compound; symmetry; theory; result
Ba2Au6GaBi; C2/m; DFT (r2SCAN); electronic density of states N(EF) with SO coupling 0.46 per eV per atom
Y2ScCBi; P4/mmm; DFT (r2SCAN); electronic density of states N(EF) with SO coupling 0.61 per eV per atom
Y2Pt2Si3; Cmcm; DFT (r2SCAN); "electronic density of states N(EF) with SO coupling 0.34 per eV per atom; cohesive energy with SOC 5.70 eV atom⁻¹"
SrPtIn3; I4mm; DFT (r2SCAN); electronic density of states N(EF) with SO coupling 0.42 per eV per atom
Hf3Zr3MnSb2; P-62m; DFT (r2SCAN); electronic density of states N(EF) with SO coupling 0.50 per eV per atom
Hf3Ni2Ru; P4/mmm; DFT (r2SCAN); "electronic density of states N(EF) with SO coupling 0.60 per eV per atom; cohesive energy with SOC 6.09 eV atom⁻¹"
Y3MgCuAu2In2; Amm2; DFT (r2SCAN); electronic density of states N(EF) with SO coupling 0.56 per eV per atom
Sc10Ge3Te3; P-62m; DFT (r2SCAN); electronic density of states N(EF) with SO coupling 0.54 per eV per atom
Sc3Pt2Ga; P4/mmm; DFT (r2SCAN); electronic density of states N(EF) with SO coupling 0.46 per eV per atom
La5Si2Te; I4/mcm; DFT (r2SCAN); electronic density of states N(EF) with SO coupling 0.68 per eV per atom
Ag14AuZn; Amm2; DFT (r2SCAN); electronic density of states N(EF) with SO coupling 0.26 per eV per atom
Ca4CePa3N8; R-3m; DFT (r2SCAN); electronic density of states N(EF) with SO coupling 0.33 per eV per atom
Ti2Ir5ZnB2; P4/mbm; DFT (r2SCAN); "electronic density of states N(EF) with SO coupling 0.22 per eV per atom; cohesive energy with SOC 6.21 eV atom⁻¹"
Lu5Pt3; P63/mcm; DFT (r2SCAN); "electronic density of states N(EF) with SO coupling 0.82 per eV per atom; cohesive energy with SOC 5.64 eV atom⁻¹"
BaAuIn2Ga; I4mm; DFT (r2SCAN); electronic density of states N(EF) with SO coupling 0.37 per eV per atom
PrAu2Si2; I4/mmm; DFT (r2SCAN); electronic density of states N(EF) with SO coupling 0.24 per eV per atom